DFT results

Lu(BF4)F2 (P2_1/m, #11)
functional: r2SCAN
unit cell volume (Z = 2): 219.4 Å³

barium erbium cobalt oxide (BaEr2CoO5) (Immm, #71)
functional: PBE
unit cell volume (18 atoms): 244.4 Å³

lithium strontium ruthenium oxide (LiSr2RuO6) (I4/m, #87)
functional: PBEsol
remark: doubtful
cell volume V: 233.5 Å³
number of atoms in the cell: 20
volume per atom: 11.67 Å³

BN (P-6m2)
functional: rev-vdW-DF2
unit cell volume (4 atoms): 35.35 Å³